First-principles data

At the r2SCAN with HSE06's shift level, amorphous Si0.55Al0.45O0.779N0.664 (remark: a learned potential made the glass) shows a computed Tauc gap energy E_T of 5.169 eV and a refractive index (633 nm) of 1.797. At the r2SCAN with HSE06's shift level, amorphous 44.7SrO-37.6SiO2-17.6Al2O3 (mol%) (remark: a learned potential made the glass) shows a computed Tauc gap energy E_T of 5.719 eV and a refractive index (633 nm) of 1.644.